Computed values

r²SCAN gives ZrMnRhIr (F-43m) a Fermi-level density of states g(E_F) in the presence of SOC of 0.26 per eV per atom and an atomisation energy per atom including spin-orbit effects of 5.87 eV/atom.
r²SCAN+rVV10 gives Zr4TiTe8 (C2/m) a Fermi-level density of states g(E_F) in the presence of SOC of 0.43 per eV per atom.